DFT results

1. tetragonal Zr₅Fe₄Zn intermetallic in #123: r²SCAN (remark: metallic, and in good metals electrons carry most of the heat) bulk over shear modulus 2.56, longitudinal sound speed 4.97 km/s, transverse sound speed 2.52 km/s, mean sound speed 2.82 km/s, Debye temperature 329 K, minimum lattice thermal conductivity 0.85 W/(m K)
2. trigonal sodium lithium mercury oxide (NaLiHgO₂) in #156: r2SCAN shifted to the HSE06 gap refractive index at long wavelengths 2.23, electronic permittivity 4.99, refractive index at 589 nm 2.40, birefringence at long wavelengths 0.229, birefringence at 589 nm 0.698, onset of direct absorption at 1 per μm 1.43 eV
3. rhombohedral Rb₂HI in #166: r2SCAN+rVV10 electron density of states mass 0.51 m_e, effective density of conduction states at 300 K 9.1e+18 per cm³, distance to the next conduction band 1.45 eV, hole mass 8.1 m_e, hole density of states mass 19 m_e, effective density of valence states at 300 K 2.1e+21 per cm³
4. C4H5FO2 in P21/c: r2SCAN+rVV10 mean on site force constant (C) 829 N/m, mean on site force constant (H) 234 N/m, mean on site force constant (O) 524 N/m, mean on site force constant (F) 212 N/m
5. hexagonal Ta₄CN₃(10-10) surface in #187: r²SCAN surface energy 2.79 J/m2
6. HfTe5 in Cmcm: HSE06 + SOC undoped Seebeck coefficient with scattering by density of states (300 K) 72 μV/K, undoped Seebeck coefficient with scattering by density of states (600 K) 52 μV/K, undoped Seebeck coefficient with scattering by density of states (900 K) 61 μV/K
7. trigonal Zr₂SSe₂Te in #156: r2SCAN+rVV10 lowest optical phonon at the zone centre (negative if imaginary) 24.88 cm⁻¹
8. rhombohedral cesium indium neptunium chloride (CsIn₂NpCl₆) in #146: r2SCAN+rVV10 magnetic moment 0.40 μB/atom